Crystal  Symmetry  Method  Result
PbSO₄ (lead sulfate)  I4₁/a, No. 88  GGA-PBEsol  volume 13.1 Å³ per atom
BaMg  Pm3̄m, No. 221  anisotropic Eliashberg theory in PBEsol  superconducting temperature by anisotropic Eliashberg theory 0.0 K
ZrBeSi  I4₁md, No. 109  PBEsol, Reuss's bound at 300 K  Reuss bulk modulus at 300 K by PBEsol 141 GPa
Rb2BaSnPo4  I-42m  r2SCAN+rVV10  magnetic moment 0.00 μB per atom